DFT results

r²SCAN gives Ta6IrAu [Pm-3] a crystallographic density D_x of 17.71 g/cm3, a formation energy ΔE_cp relative to the most competing phases of 30 meV/atom, a cohesion energy of 7.58 eV per atom and a total DOS at the Fermi energy of 0.79 per eV per atom.
r2SCAN+rVV10 gives Cs₃AlBi₂ [C2/m, no. 12] a crystallographic density D_x of 4.93 g/cm3, a formation energy ΔE_cp relative to the most competing phases of 13 meV/atom and a cohesion energy of 2.36 eV per atom.
r²SCAN predicts that Cu₃GaO₆ [I4₁/amd, no. 141] has a crystallographic density D_x of 5.68 g/cm3, a formation energy ΔE_cp relative to the most competing phases of 83 meV/atom and a cohesion energy of 4.06 eV per atom.
r²SCAN predicts that fcc platinum ((110) plane strained biaxially by -0.5%) has a crystallographic density D_x of 21.25 g/cm3, a mean NN distance of 2.772 angstrom, a shortest Pt–X distance (X in the first shell) of 2.772 angstrom, a longest Pt–neighbour distance in the first coordination sphere of 2.806 angstrom and an ε_⊥ (normal to the (110) plane) of 0.739 %. As measured, unstrained Pt (fcc, Fm-3m) has a density of 21.4 g/cm³ (293 K).
r²SCAN gives L12 niobium trialuminide a crystallographic density D_x of 4.615 g/cm3, a mean NN distance of 2.807 angstrom, an a-axis lattice constant of 3.970 angstrom and a mean distance between the niobium site and the 12 closest atoms of 2.807 angstrom. Experiment gives NbAl3 (tetragonal, I4/mmm) a density of 4.46 g/cm³ (theoretical density).
r²SCAN predicts that Mg₂GeO₄ (magnesium orthogermanate) [Fd3̄m, no. 227] has a crystallographic density D_x of 4.39 g/cm3, a formation energy ΔE_cp relative to the most competing phases of -18 meV/atom and a cohesion energy of 5.23 eV per atom. In experiments on Mg2GeO4 (Fd-3m), the density is 4.389 g/cm³ (spinel, single crystal, 298 K).
r²SCAN predicts that Mg₆CuAg [I4/mmm, no. 139] has a crystallographic density D_x of 3.381 g/cm3, a mean NN distance of 2.865 angstrom, an a-axis lattice constant of 4.654 angstrom, a c-axis lattice parameter of 14.39 angstrom and a mean distance between the copper site and the 8 closest atoms of 2.785 angstrom.
r²SCAN gives Na2Zn3Sn2S8 [P-4] a crystallographic density D_x of 3.45 g/cm3, a formation energy ΔE_cp relative to the most competing phases of 61 meV/atom and a cohesion energy of 3.29 eV per atom.
r²SCAN predicts that Eu₃Ag₂In₉ [Immm, no. 71] has a crystallographic density D_x of 7.93 g/cm3.
r2SCAN+rVV10 predicts that LuInS2 [R-3m] has a crystallographic density D_x of 6.09 g/cm3, a formation energy ΔE_cp relative to the most competing phases of 51 meV/atom and a cohesion energy of 4.93 eV per atom.
r²SCAN predicts that Bi4Ta3O14 [C2/c] has a crystallographic density D_x of 9.04 g/cm3.
r2SCAN+rVV10 gives amorphous hafnium scandium oxynitride (Hf₀.₈₂Sc₀.₁₈O₁.₂₉₆N₀.₄₀₉) (remark: a learned potential made the glass) a mass density ρ_m of 8.86 g/cm3.
PBEsol predicts that Pt3In7 [Im-3m] has a crystallographic density D_x of 10.94 g/cm3, a formation energy ΔE_cp relative to the most competing phases of -12 meV/atom and a total DOS at the Fermi energy of 0.21 per eV per atom.
r2SCAN+rVV10 predicts that amorphous Hf55Y39Al6 oxide (remark: a learned potential made the glass) has a dens. of 7.522 g/cm3, a modulus of elasticity of 135.478 GPa, a mean cation coordination number of 6.336, an average bond length of 2.177 angstrom and a per-atom formation energy of -3.762 eV per atom.
r²SCAN gives Pb₃TiO₅ [Pmmn, no. 59] a crystallographic density D_x of 8.26 g/cm3, a formation energy ΔE_cp relative to the most competing phases of 10 meV/atom and a cohesion energy of 5.00 eV per atom.
r2SCAN+D3(BJ) predicts that C14H4Te12 [P-1] has a crystallographic density D_x of 4.519 g/cm3, a mean NN distance of 1.576 angstrom, an a-axis lattice constant of 6.867 angstrom, a unit cell dimension b of 6.911 angstrom, a c-axis lattice parameter of 14.05 angstrom and a mean distance between the tellurium site and the 2 closest atoms of 2.107 angstrom.